Computed values

BaCuGe2 (R-3m)
functional: DFT-r2SCAN
electrons per atom (filled shells, Ba 5p): 5.9
band centre from the Fermi level (filled shells, Ba 5p): -13.95 eV
electrons per atom (filled shells, Cu 3d): 9.7
band centre from the Fermi level (filled shells, Cu 3d): -3.87 eV
electrons per atom (filled shells, Ge 4s): 1.6
band centre from the Fermi level (filled shells, Ge 4s): -8.56 eV

BiNaP2S6 (P1, No. 1)
functional: DFT-r2SCAN
electrons per atom (filled shells, Bi 6s): 2.0
band centre from the valence band top (filled shells, Bi 6s): -9.93 eV
electrons per atom (filled shells, Bi 6p): 2.1
electrons per atom (filled shells, P 3p): 2.9
electrons per atom (filled shells, S 3p): 4.6
band centre from the valence band top (filled shells, S 3p): -2.14 eV

Al4Si3GeO14 (R-3m)
functional: GW (G0W0 from PBE)
calculated smallest direct gap: 5.502 eV
median energy of the optical transitions: 14.79 eV

O10Sn3Ti2 (Pca21, No. 29)
functional: HSE06, on the structure from r2SCAN
electronic permittivity in HSE06: 4.52